DFT results

Formula; Method; Result
GaSb/Hg0.3125Mg0.6875Se heterojunction grown on GaSb(110); HSE06 + SOC; "hole barrier from the first layer into the second 1.67 eV; computed first layer's gap 0.593 eV; computed second layer's gap 1.77 eV"
Cu2GeTe3(010)/MnTiO3(10-14) stack; r2SCAN+rVV10; "shortest distance across 1.99 Å; interface dipole 0.04 eV"